Simulation summary

At the r2SCAN meta-GGA level, zinc-blende GaP (space group F-43m, #216) ((001) biaxial strain, ε∥ = +1%, ε⊥ = 0) shows a calculated smallest direct gap of 2.121 eV. Experimentally, unstrained GaP (F-43m) has a smallest direct gap of 2.74 eV (gap at the Γ point).
At the GGA-PBE level, Sr2BiNbO6 (space group Pmm2, #25) (under 4 GPa) shows a calculated smallest direct gap of 1.771 eV.